## Cd₅IrFe₄ in P4/mmm, tetragonal
SevenNet-l3i5 (machine-learned potential) results
elastic constant C11: 127.6 GPa
elastic constant C12: 152.9 GPa
elastic constant C13: 114.3 GPa
elastic constant C33: 157.5 GPa
elastic constant C44: 63.27 GPa